{"formula": "TaAgAl2", "sg": "P4/mmm", "xc": "r2SCAN meta-GGA", "unit cell volume (4 atoms) [Å³]": 65.50}
{"formula": "LaLuPS", "sg": "R3m", "xc": "PET-OMAD-S (machine-learned potential)", "unit cell volume (hexagonal axes) [Å³]": 271.9, "number of atoms in the cell": 12}
{"formula": "cubic KNbO3", "xc": "SevenNet-l3i5+D3(BJ) (machine-learned potential)", "unit cell volume (Z = 1) [Å³]": 65.68}
{"formula": "Ba4Dy2Cu6NiO15", "sg": "Amm2", "xc": "r2SCAN meta-GGA", "unit cell volume (Z = 2) [Å³]": 744.2}
{"formula": "C12H4I4Se2S4", "sg": "P-1", "xc": "rVV10", "unit cell volume [Å³]": 462.5, "number of formula units Z": 1}
{"formula": "Zn5S2SeTe2", "sg": "C2/m", "xc": "DFT (PBEsol)", "unit cell volume [Å³]": 384.9, "number of atoms in the cell": 20}
{"formula": "Cs3Eu4YbMo8O32", "sg": "P1", "xc": "r2SCAN meta-GGA", "unit cell volume (48 atoms) [Å³]": 768.0, "volume per atom [Å³]": 16.00}
{"formula": "Y2Sc3Pd4Si6", "sg": "Immm", "xc": "r2SCAN meta-GGA", "unit cell volume [Å³]": 528.0, "number of atoms in the cell": 30}
{"formula": "LuTaO4", "sg": "I41/amd", "xc": "r2SCAN meta-GGA", "unit cell volume (Z = 4) [Å³]": 340.1}
{"formula": "Zn2Al2S5", "sg": "P21", "xc": "HSE06 hybrid DFT", "unit cell volume [Å³]": 378.9, "number of atoms in the cell": 18, "volume per atom [Å³]": 21.05}
{"formula": "rock-salt NaCl", "sg": "Fm-3m", "xc": "RPBE", "unit cell volume (8 atoms) [Å³]": 200.4}
{"formula": "Sr2Zn3CdO6", "sg": "C2", "xc": "HSE06 hybrid DFT", "unit cell volume [Å³]": 313.3, "number of atoms in the cell": 24}
{"formula": "Be2SiSe4", "sg": "I-4", "xc": "r2SCAN+rVV10", "unit cell volume [Å³]": 277.3, "number of atoms in the cell": 14}
{"formula": "Li5SbO5", "sg": "C2/m", "xc": "MACE-MPA-0 (machine-learned potential)", "unit cell volume (22 atoms) [Å³]": 222.8, "volume per atom [Å³]": 10.13}
{"formula": "Ba2AgInO4", "sg": "P4/mmm", "xc": "PW91", "unit cell volume [Å³]": 152.8, "number of formula units Z": 1}
{"formula": "Cu2CdHfTe4", "sg": "Pma2", "xc": "HSEsol", "unit cell volume (16 atoms) [Å³]": 467.8}
{"formula": "LaRhPdIn2", "sg": "P4/nmm", "xc": "DFT (PBEsol)", "unit cell volume (10 atoms) [Å³]": 219.2}
{"formula": "InAlSe2", "sg": "I4/mcm", "xc": "r2SCAN+rVV10", "unit cell volume [Å³]": 401.3, "number of formula units Z": 4}
{"formula": "ScTiN2", "sg": "I41/amd", "xc": "DFT (PBE)", "unit cell volume [Å³]": 166.7, "number of formula units Z": 4}
{"formula": "NiAs-type NbS", "sg": "P63/mmc", "xc": "DFT (PBEsol)", "unit cell volume [Å³]": 60.51, "number of formula units Z": 2}
{"formula": "ZrN", "sg": "P63/mmc", "xc": "DFT (PBEsol)", "unit cell volume [Å³]": 47.13, "number of formula units Z": 2, "volume per atom [Å³]": 11.78}
{"formula": "K2Cd(N3)4", "sg": "C2/m", "xc": "r2SCAN meta-GGA", "unit cell volume [Å³]": 478.5, "number of formula units Z": 2}
{"formula": "Y2C", "sg": "R-3m", "xc": "DFT (PBEsol)", "unit cell volume (hexagonal axes, 9 atoms) [Å³]": 200.7, "volume per atom [Å³]": 22.31}
{"formula": "Ti2W2CN", "sg": "I-4m2", "xc": "r2SCAN meta-GGA", "unit cell volume [Å³]": 150.2, "number of atoms in the cell": 12}